crystal  symmetry  case  functional  remark  result
silver magnesium vanadium oxide AgMgVO4  Pnma  vanadium-on-Mg antisite  r²SCAN with HSE06 band edges  further charges may be stable  number of unpaired electrons (q = +3) 0.00; number of unpaired electrons (q = +2) 1; number of unpaired electrons (q = +1) 2; number of unpaired electrons (q = 0) 3; number of unpaired electrons (q = -1) 4
luberoite (Pt5Se4)  -  -  DFT-PBEsol  -  electron–phonon coupling constant λ 0.23; share of the total EPC constant due to the three lowest-frequency phonon branches 15 %; SC transition temperature (Tc) 0.00 K; anisotropic superconducting transition temperature 0.00 K; electronic specific heat coefficient γ including electron-phonon enhancement 8.6 mJ/(K² mol of formula units); DOS at E_F summed over both spin channels 0.33 per eV per atom
cesium gold hydride Cs2AuH  Cmcm  -  r²SCAN+rVV10  -  average volume per atom 36.0 Å³ per atom
C3N  Cmmm  -  r²SCAN+rVV10  -  solar absorptance of an opaque sample 81 %; daylight transmission at 10 nm thickness 74 %; width of the hyperbolic region 0.00 eV; average interband dielectric loss factor ε″ over the 800–2500 nm band 5.4